Computed values

MnLiN (space group F-43m, #216) / r2SCAN / total spin moment 0.00 μB/formula unit
CoCO3 (space group R-3c) / RPBE (remark: other calculations of this phase find no net moment) / total spin moment 3.0 μB/formula unit